| Crystal | Symmetry | Theory | Result |
|---|---|---|---|
| BaTiS3 (barium titanium sulfide) | P2_1/c | r2SCANh | cell volume V (20 atoms) 473.2 Å³ |
| Tl2GeS | I-42d | DFT-LDA | cell volume V 464.0 Å³; number of atoms in the cell 16 |